Zn3K2H8 (space group Pc) by DD-r²SCANH with spin-orbit coupling => computed band gap 6.37 eV
ZrSnC2 (space group P3m1) by DFT (LDA) => computed band gap 1.39 eV
NiIrBa2O6 (space group Fm-3m) by rMGGAC => computed band gap 0.84 eV
SnInI2Br (space group Cm) by B1WC => computed band gap 2.05 eV
AlInSb2 (space group P-4m2), (001) in-plane biaxial strain of +1.6% by MS0 => computed band gap 0.70 eV
Mg9Sc2La (space group R-3m) by DFT-r2SCAN => computed band gap 0.00 eV
β-Cr2N, -2.4% strain along [0001], no Poisson relaxation by DFT-PBEsol => computed band gap 0.00 eV [measured: unstrained Cr2N (P-31m): band gap 0 eV (metallic, no gap)]
ScPS2 (space group C2/c) by HISS => computed band gap 0.00 eV